Computed values

double perovskite barium manganese tungstate / HSE06 (remark: not the ground state) / total magnetic moment 5.0 μB per formula unit
Ba3Co2F12 [Pn-3m] / r2SCAN+rVV10 / net moment per formula unit 0.00 μB
BiMn2As [P-6m2, #187] / r2SCAN / magnetic moment per formula unit 6.85 μB
α-NaFeO2-type potassium bismuth sulfide / r2SCAN+rVV10 / net magnetic moment 0.00 μB/formula unit
Zn4CuCoMn2 [Pmmm, #47] / PBEsol (remark: another spin order may be lower) / magnetic moment 6.63 μB per formula unit
Ru2CoLa2 [Immm, #71] / r2SCAN / net magnetic moment 2.87 μB per formula unit
Pb3H2S3Br2 [Cm] / r2SCAN+rVV10 / magnetic moment per formula unit 0.00 μB
AgLiI2 [P3m1, #156] / r2SCAN / total spin moment per formula unit 0.00 μB
Ga4BeCo5 [P4/mmm, #123] / r2SCAN / net magnetic moment 0.00 μB per formula unit
chalcopyrite ZnSiAs2 [I-42d] / r2SCAN / magnetic moment 0.00 μB per formula unit
PtCo2Fe3 [P-3m1, #164] / PBEsol (remark: another spin order may be lower) / magnetic moment 12.62 μB per formula unit
LiAgF6 [R-3] / r2SCAN+rVV10 / magnetic moment 0.00 μB/formula unit
PdBa2O2Br2 [I4/mmm, #139] / PBE / net moment 0.00 μB/formula unit
Hf8Ba7S23 [Pc, #7] / r2SCAN+rVV10 / total spin moment 0.00 μB/formula unit
Cu3SF [P31c, #159] / r2SCAN+rVV10 / total spin moment 0.00 μB/formula unit
ScFeSbO6 [P312, #149] / PBE / magnetic moment 2.00 μB per formula unit
Co5Na2Si4O14 [P-1, #2] / PBE+U (remark: another spin order may be lower) / magnetic moment 3.0 μB/formula unit
barium arsenide (Ba3As2) [Cmcm, #63] / r2SCAN+rVV10 / total magnetic moment per formula unit 0.00 μB
NaAlSi2C3 [P42/mmc] / r2SCAN / magnetic moment 0.00 μB/formula unit
Ni7P6O24 [P-1, #2] / r2SCAN+U+rVV10 (remark: the magnetic order is undecided) / total spin moment per formula unit 10.00 μB
MnMg2LiH6 [P-3m1, #164] / r2SCAN / net magnetic moment 0.00 μB per formula unit
IrNiBa3 [R3m, #160] / r2SCAN+rVV10 / magnetic moment 0.96 μB/formula unit
BiSbS [C2/m] / r2SCAN+rVV10 / net moment m per formula unit 0.00 μB
HfThCu7Ba16Te7O48 [Amm2, #38] / r2SCAN+U (remark: the magnetic order is undecided) / net moment per formula unit 3.00 μB